First-principles data

formula	space group	theory	remark	result
BaMgSi	P4/nmm	r2SCAN	-	cell volume V 170.2 Å³; number of formula units Z 2
fct PtFe	-	OFR2	-	cell volume V 27.07 Å³; number of formula units Z 1
1T-PtS₂	-	rVV10	-	cell volume V (3 atoms) 57.29 Å³
yttrium scandium germanide (YScGe)	I4/mmm	r2SCAN	-	cell volume V (Z = 4) 279.0 Å³; volume per atom 23.25 Å³
CdZnO2	P63/mmc	r2SCAN	-	cell volume V 121.1 Å³; number of atoms in the cell 8
indium gallium germanide (InGa₂Ge)	P4/mmm	r2SCAN	-	cell volume V 81.04 Å³; number of formula units Z 1; volume per atom 20.26 Å³
Ru₃S₅F₂	Pc	r²SCAN+rVV10	-	cell volume V 1171 Å³; number of formula units Z 8
Cu2ZnSiO4	I-4	HSE06	-	cell volume V (16 atoms) 181.0 Å³; volume per atom 11.31 Å³
W-Cr compound WCr₂	Fd3̄m	SCAN+rVV10	-	cell volume V 302.6 Å³; number of formula units Z 8; volume per atom 12.61 Å³
delafossite CuScO₂	R3̄m	LDA	-	cell volume V (hexagonal axes) 146.8 Å³; number of atoms in the cell 12; volume per atom 12.23 Å³
Zn2SnGeP4	P1	HSE06	-	cell volume V 513.1 Å³; number of atoms in the cell 24
Co-Cu compound CoCu	P6̄m2	LDA	-	cell volume V (Z = 1) 21.00 Å³
L10 IrTi	-	HSEsol	-	cell volume V (2 atoms) 28.88 Å³; volume per atom 14.44 Å³
Cr2GeO5	P-1	r²SCAN+U	-	cell volume V 157.9 Å³; number of atoms in the cell 16
GaAl₅NP₃As₂	Pm	PET-OMAD-S (machine-learned potential)	-	cell volume V (12 atoms) 230.0 Å³
Mg5Mn3O8	R-3m	r²SCAN+U	-	cell volume V (hexagonal axes, 48 atoms) 478.1 Å³; volume per atom 9.960 Å³
Ta₂AsPO₁₀	C2	PBEsol	-	cell volume V 371.6 Å³; number of formula units Z 2; volume per atom 13.27 Å³
indium telluride (InTe)	C2/m	PBEsol	-	cell volume V 243.6 Å³; number of atoms in the cell 8; volume per atom 30.45 Å³
tungsten molybdenum sulfide (WMo₂S₆)	Cmcm	r²SCAN+rVV10	-	cell volume V (Z = 4) 651.2 Å³
CuPdO2	Pmna	r²SCAN+U+rVV10	-	cell volume V (Z = 2) 91.76 Å³; volume per atom 11.47 Å³
B₅P₂AsBi₂	P1	PBEsol+D3(BJ)	-	cell volume V (Z = 1) 145.7 Å³
Ru2Ni	P-3m1	LDA	-	cell volume V 36.77 Å³; number of atoms in the cell 3
AuSbO₄	C2/c	PBEsol	-	cell volume V (24 atoms) 395.6 Å³
bismuth gallium sulfide (BiGaS₃)	P2₁/m	r2SCAN	doubtful	cell volume V 265.6 Å³; number of formula units Z 2; volume per atom 26.56 Å³